Calculated properties

## MoPbP₂O₈ in C2/c
r²SCAN+U results
Curie Weiss temperature: 694 K

## NiKAsF₆ in P3
r²SCAN+U results
Curie Weiss temperature: -0.56 K